Simulation summary

1. Ba3Zr3O6N2 in C2/m, monoclinic: DFT (r2SCAN) unit cell volume 875.8 Å³, number of atoms in the cell 56, volume per atom 15.64 Å³
2. MgAgGa3 in P21/m, monoclinic: DFT (r2SCAN) unit cell volume (10 atoms) 180.3 Å³, volume per atom 18.03 Å³
3. YTiS in P4/nmm: TM unit cell volume 122.5 Å³, number of formula units Z 2, volume per atom 20.42 Å³
4. wurtzite cadmium(II) selenide: DFT (PBEsol) unit cell volume (Z = 2) 113.0 Å³, volume per atom 28.24 Å³
5. Ba2Hg(BO3)2 in Pbcn: r²SCAN0 unit cell volume 772.2 Å³, number of formula units Z 4, volume per atom 17.55 Å³
6. BaSrBr2I2 in Imma, orthorhombic: DFT (r2SCAN) unit cell volume 892.1 Å³, number of formula units Z 4
7. Fe2Co2Pd4AsP3 in Fmm2, orthorhombic: DFT (PBEsol) unit cell volume 603.3 Å³, number of formula units Z 4
8. LiAsO2 in R-3m: MACE-MPA-0 (machine-learned potential) unit cell volume (hexagonal axes) 133.3 Å³, number of formula units Z 3
9. NaGeSb in R3m, rhombohedral: DFT (PBEsol) unit cell volume (hexagonal axes, Z = 3) 247.4 Å³
10. Na21Ba14CaN6 in C2/m, monoclinic: DFT (r2SCAN) unit cell volume 3420 Å³, number of formula units Z 2, volume per atom 40.72 Å³
11. NaCrGe2O6 in C2/c: DFT (r2SCAN) unit cell volume (40 atoms) 456.8 Å³, volume per atom 11.42 Å³
12. K2CuNbS4 in Fddd, orthorhombic: HSE06+D3 unit cell volume (64 atoms) 1562 Å³
13. MgNi2AsP in Fmm2, orthorhombic: DFT (PBEsol) unit cell volume (Z = 4) 282.4 Å³
14. Rb2NaSbI6 in P4/mmm, tetragonal: DFT (PBEsol) unit cell volume (Z = 1) 447.3 Å³, volume per atom 44.73 Å³
15. Al3PAs2 in I-4m2: DFT (PBEsol) unit cell volume (12 atoms) 264.9 Å³
16. ScNbC2 in R-3m, rhombohedral: DFT (PBE) unit cell volume (hexagonal axes) 140.9 Å³, number of atoms in the cell 12, volume per atom 11.74 Å³
17. 2H-LaBr2 in P63/mmc: r²SCAN+rVV10 unit cell volume (Z = 2) 201.1 Å³, volume per atom 33.52 Å³
18. Pt2Ga3 in P-3m1, trigonal: DFT (PBE) unit cell volume 85.09 Å³, number of formula units Z 1
19. HfNbMn2 in P4/mmm, tetragonal: DFT (r2SCAN) unit cell volume 59.54 Å³, number of atoms in the cell 4, volume per atom 14.88 Å³
20. Ba6RhPdAg2 in P21/c, monoclinic: DFT (r2SCAN) unit cell volume (Z = 2) 801.0 Å³
21. BaSrBiSbO6 in F-43m, cubic: AM05 unit cell volume (40 atoms) 623.4 Å³
22. CuZnAlS3 in C2221, orthorhombic: DFT (r2SCAN) unit cell volume (Z = 4) 450.0 Å³
23. CaNb4Pd2 in P-1, triclinic: DFT (r2SCAN) unit cell volume (77 atoms) 1421 Å³
24. HfTiNb2N4 in Pmm2: DFT (PBEsol) unit cell volume 83.58 Å³, number of formula units Z 1
25. Y2Sc3Ni3 in P-3m1: DFT (r2SCAN) unit cell volume 162.6 Å³, number of atoms in the cell 8, volume per atom 20.33 Å³
26. Mg6In5 in Cmmm, orthorhombic: DFT (r2SCAN) unit cell volume 525.4 Å³, number of atoms in the cell 22
27. MgGa2GeN4 in I-42m, tetragonal: r²SCAN+rVV10 unit cell volume (Z = 2) 184.0 Å³
28. CaNiSnGe2 in I4mm, tetragonal: PET-OMat-S (machine-learned potential) unit cell volume 205.2 Å³, number of atoms in the cell 10
29. WMn2Fe2Ge in Amm2, orthorhombic: r²SCAN+rVV10 unit cell volume 309.6 Å³, number of formula units Z 4
30. Ta5AuC4 in R-3m, rhombohedral: DFT (r2SCAN) unit cell volume (hexagonal axes) 377.7 Å³, number of atoms in the cell 30
31. MnAlO3 in R-3, rhombohedral: r²SCAN+rVV10 (remark: not the ground state) unit cell volume (hexagonal axes) 278.1 Å³, number of atoms in the cell 30
32. Au (gold) in Im-3m, cubic: DFT (PBE) unit cell volume 36.38 Å³, number of atoms in the cell 2, volume per atom 18.19 Å³